At the DFT (r2SCAN) level, Co₂Ge (dicobalt germanide) in P4/nmm shows a CIELAB lightness of 80, an a* of 0.00, a CIELAB b* of 6 and a C* of 6.
At the r2SCAN+rVV10 and r2SCAN level, C₁₁H₁₀Cl₂N₄OZn in Fdd2 shows a C11 of 24.3 GPa, a C12 of 7.3 GPa, a C13 of 14.7 GPa, a C22 of 20.4 GPa, a C23 of 13.2 GPa and a C33 of 36.1 GPa.
According to DFT (r2SCAN), Ca₄Pt₃Ag in Pmm2 has an orbital-resolved DOS at EF for Ca 3d (eV⁻¹ per Ca atom) of 0.17, an orbital-resolved DOS at EF for Pt 5d (eV⁻¹ per Pt atom) of 0.088 and an orbital-resolved DOS at EF for Ag 4d (eV⁻¹ per Ag atom) of 0.014.
According to DFT (r2SCAN), Ca₂NiAl₄Sn₂ in I4/mmm has a free-carrier plasma frequency of 2.44 eV, a root mean square (RMS) electron velocity on the Fermi surface of 3.84 ×10⁵ m/s, an interconnect figure of merit ρλ of 35.8 ×10⁻¹⁶ Ω m², a plasma frequency along the direction where it is lowest of 1.84 eV, a maximum plasma energy ħω_p of 2.69 eV and a resistivity × MFP along the best axis of 30.3 ×10⁻¹⁶ Ω m².
At the DFT (r2SCAN) level, SrZnOSe in P6₃mc shows a largest ωLO among the polar modes of 603 1/cm.
At the MACE-MPA-0 (machine-learned potential) level, MgZnSn2Se3Te in Cm shows a Voigt–Reuss–Hill shear modulus of 12.29 GPa, a Hill-averaged Young's modulus of 31.26 GPa, a highest zone-center phonon frequency of the computed cell of 231.3 1/cm, a Poisson's ratio (Voigt–Reuss–Hill average) of 0.272, a polycrystalline longitudinal sound velocity of 2.801 km/s and a transverse acoustic velocity vT in polycrystalline form of 1.569 km/s.
According to r2SCAN with HSE06 band edges, Li replacing Ca in K2NiF4-type dicalcium germanate has a number of unpaired electrons (q = +1) of 0.00, a number of unpaired electrons (q = 0) of 1 and a number of unpaired electrons (q = -1) of 0.00.
According to r2SCAN+rVV10 shifted to the HSE06 gap, PbRuF₇ in P-1 has a refractive index at 589 nm in a direction 37° from the a axis of 1.94, a n (λ = 589 nm, E at 33° to b) of 1.97 and a principal refractive index at 589 nm (axis inclined 29° to c) of 1.97.
According to SCAN+rVV10, Hf₄Zr₂C₅ in R-3m has a near-Fermi-level density of states (DOS, window half-width ≈ 0.4 eV) of 0.359 states/eV per atom.
At the r2SCAN with spin–orbit coupling level, MnNiP₂ in Pmc2₁ shows a Ni orbital magnetic moment (spin quantization axis along a) of -0.001 Bohr magnetons and an orbital magnetic moment of nickel with spins along the b axis of -0.004 Bohr magnetons.
At the r2SCAN+rVV10 shifted to the HSE06 gap level, CrPSe3 in Pnma shows a computed offset of the absorption onset above the band gap of 0.32 eV, a photon energy hν at the 10 per micron onset of direct absorption of 1.64 eV, an α_direct at λ = 589 nm of 26 per μm and a limiting efficiency of a 0.5-micrometre-thick solar cell based on the direct absorption spectrum of 18.5 %.
According to r2SCAN+U, ZnMnSn2O6 in R3 has an average Bader volume per Zn atom of 9.5 Å3, an average Bader volume per Mn atom of 10.3 Å3, an average Bader volume per Sn atom of 10.2 Å3 and an average Bader volume per O atom of 12.9 Å3.
At the DFT (PBEsol) level, CuGaGe in P4/nmm shows a mean atomic volume of 16.2 A^3/atom.
According to r2SCAN+D3(BJ), Cu2VTe3S in Cm has a near-Fermi-level density of states (DOS, window half-width ≈ 0.4 eV) of 0.471 states/eV per atom, a highest zone-center phonon frequency of the computed cell of 462.1 1/cm and a formation energy referenced to the P-42m phases of Cu₂VS₄ and Cu₂VTe₄ of -14.95 meV per atom.
According to r2SCAN with HSE06 band edges, Cl replacing O in MgZnO₂ in P3m1 (Wyck. 1a, frac. coords. 0 0 0.61, most defect-favoring growth limit) has a defect formation energy at the valence band maximum (q = +1) of -1.86 eV and a defect formation energy at the valence band maximum (q = 0) of 1.60 eV.
According to DFT (PBEsol), Ti₄Be₂ZnB₄ in Cmmm has a volumetric mass density of 4.72 g/cm^3, a formation energy with respect to competing phases of 34 meV per atom and a DOS at EF of 0.34 per eV per atom.
According to AK13, LiAuHg₄In₂S₈ in Pm has an effective mass of electrons of 0.35 mₑ.
According to DFT (r2SCAN), the (100) surface of YbMo2Al4 in I4/mmm (ending in 2 Al over YbMo2) has a workfunction of 4.29 eV.
According to DFT (r2SCAN), C15 HfZn₂ in Fd-3m has a real part ε1 of the complex permittivity for 633 nm light of -5.9 and an imaginary part of the dielectric constant at a wavelength of 633 nm of 18.
At the DFT (r2SCAN) level, YMg₃Zn in P2₁/m shows an average Bader volume per Y atom of 22.2 Å3, an average Bader volume per Mg atom of 15.9 Å3 and an average Bader volume per Zn atom of 44.9 Å3.
According to r2SCAN+rVV10, Ce4As3 in I-43d has a density of states at the Fermi energy of 0.50 per eV per atom.
At the DFT (r2SCAN) level, Al₄P₃As in I-42m (+2.4% [001] uniaxial strain) shows a lowest optical-branch frequency at the BZ center (negative for an imaginary mode) of 137.6 1/cm, a direction-averaged lattice contribution to the thermal conductivity at 300 K of 50.06 W/m-K, an in-plane (⊥ c) lattice thermal conductivity at 300 K of 50.83 W/m-K, a lattice thermal conductivity κL along c at 300 K of 48.52 W/m-K and an average κL at 300 K (isotopically pure) of 50.06 W/m-K.
According to r2SCAN shifted to the HSE06 gap with spin–orbit coupling, CsRbAu₂ in Amm2 has a n (E ∥ a, λ = 589 nm) of 3.20, a refractive index for 589 nm light polarised parallel to the b-axis of 2.63 and an index of refraction for c-polarized light (589 nm) of 2.53.
According to DFT (r2SCAN), LiBaLaTeO₆ in F-43m has an energy above the convex hull of 23 meV per atom, a cohesion energy of 5.18 eV/atom, a volumetric mass density of 6.57 g/cm^3 and a formation energy per atom including spin-orbit coupling of -2.485 eV/atom.
According to hybrid DFT (HSE06), Cl replacing Se in Cu₂ZnSnSe₄ (copper zinc tin selenide) in I-42m (on 1 of 16 sublattice sites) (remark: doubtful: it includes the strain energy of another functional's geometry) has a ΔE_sub of 0.50 eV.
At the DFT (r2SCAN) level, La4Ir2Cu in C2/m shows an orbital-resolved DOS at EF for La 5d (eV⁻¹ per La atom) of 0.83, an orbital-resolved DOS at EF for La 4f (eV⁻¹ per La atom) of 0.074, an orbital-resolved DOS at EF for Ir 5d (eV⁻¹ per Ir atom) of 0.18 and an orbital-resolved DOS at EF for Cu 3d (eV⁻¹ per Cu atom) of 0.078.
According to DFT (r2SCAN), Pd₁₄AuSb in Amm2 has a spin contribution to the total magnetic moment with SOC of 2.08 μB per formula unit.
According to DFT (PBEsol), Ge4C in P-1 has a near-Fermi-level density of states (DOS, window half-width ≈ 0.4 eV) of 0.087 states/eV per atom.
According to revPBE+D3, Ni2TaAl in Fm-3m has a ΔHf of -0.49 eV/atom.
According to DFT (r2SCAN), Fe₂Ni₂Ir in C2/m has an average Bader volume per Fe atom of 10.3 Å3, an average Bader volume per Ni atom of 11.1 Å3 and an average Bader volume per Ir atom of 17.6 Å3.
At the DFT (r2SCAN) level, La₃NpO₈ in Cmcm shows an effective mass of holes in the c direction of 1.7 mₑ, a mh* (∥ b) of 4.4 mₑ and a mh* (∥ a) of 5.6 mₑ.
According to r2SCAN+U+rVV10, Rb₂MoI₂Br₄ in C2/m has a ΔHf of -1.19 eV/atom.